First-principles data

| Crystal | Space group | Case | Theory | Remark | Result |
|---|---|---|---|---|---|
| monoclinic Mg2Zr3O8 | C2/m | Sb dopant on a Zr site (site 2 of 2), 1/6 substitution | rev-vdW-DF2 | - | computed largest eigenvalue gap in the neighborhood of the Fermi level 2.043 eV; computed energy of the lowest unoccupied state relative to the highest occupied state 0.000 eV |
| monoclinic CN5H4Cl | Cc | Te dopant on a Cl site, 1/4 substitution | DFT-r2SCAN | - | computed largest eigenvalue gap in the neighborhood of the Fermi level 1.184 eV; computed energy of the lowest unoccupied state relative to the highest occupied state 0.531 eV |
| monoclinic KLiCd3O4 | Cm | P dopant on an O site (site 1 of 4), 1/12 substitution | DFT-HSE06 | - | computed largest eigenvalue gap in the neighborhood of the Fermi level 1.224 eV; computed energy of the lowest unoccupied state relative to the highest occupied state 1.224 eV; total spin magnetic moment of the cell 1 Bohr magnetons; max. atomic spin moment m_s 0.464 Bohr magnetons |
| monoclinic Si2C3 | Cm | - | DFT-HSE06 | - | computed largest eigenvalue gap in the neighborhood of the Fermi level 1.440 eV; computed energy of the lowest unoccupied state relative to the highest occupied state 1.440 eV |
| AlVO4 | P2/c | Ge substituting for Al, 1 in 4 | DD-RSH-CAM | - | computed largest eigenvalue gap in the neighborhood of the Fermi level 3.909 eV; computed energy of the lowest unoccupied state relative to the highest occupied state 3.909 eV; total spin magnetic moment of the cell 1 Bohr magnetons; max. atomic spin moment m_s 1.010 Bohr magnetons |
| tetragonal Pb4SnSeTe4 | I4mm | neutral missing Pb atom (site 4 of 4), cell size N_atoms = 30 | DFT-PBEsol | - | computed largest eigenvalue gap in the neighborhood of the Fermi level 0.416 eV; computed energy of the lowest unoccupied state relative to the highest occupied state 0.000 eV |
| hexagonal YGaO3 | P63cm | - | rSCAN | - | computed largest eigenvalue gap in the neighborhood of the Fermi level 3.645 eV; computed energy of the lowest unoccupied state relative to the highest occupied state 3.645 eV |
| tetragonal ScGeNbO6 | P42nm | - | DFT-HSE06 | - | computed largest eigenvalue gap in the neighborhood of the Fermi level 3.732 eV; computed energy of the lowest unoccupied state relative to the highest occupied state 3.732 eV |
| trigonal Bi2STeCl2 | P3m1 | O dopant on a Cl site (site 1 of 2), 1/8 substitution | B3LYP | doubtful: a missing or small moment may come from starting with too little spin, or none | computed largest eigenvalue gap in the neighborhood of the Fermi level 0.984 eV; total spin magnetic moment of the cell 0.000 Bohr magnetons; max. atomic spin moment m_s 0.000 Bohr magnetons |
| tetragonal LiAgAl2S4 | I-42m | neutral missing S atom, cell size N_atoms = 40 | PBEsol+D3(BJ) | - | computed largest eigenvalue gap in the neighborhood of the Fermi level 1.782 eV; computed energy of the lowest unoccupied state relative to the highest occupied state 1.782 eV |